Crystal & Symmetry & System & Functional & Result \\
\hline
InBr₃ & C2/m & T = 600 K & r²SCAN+rVV10 & cutoff frequency for 50% of the phonon heat transport 29 1/cm; cutoff frequency for 90% of the phonon heat transport 78 1/cm \\
Sn₃Pr & Pm-3m & Sn-119 Moessbauer spectrometry & DFT-r2SCAN & Sn isomer shift δ (vs. CaSnO₃ or SnO₂) 2.50 mm/s; ΔE_Q(Sn) -1.34 mm/s; V_zz at the Sn nucleus 16.1 ×10²¹ V/m²; Sn-site field-gradient asymmetry parameter 0.00 \\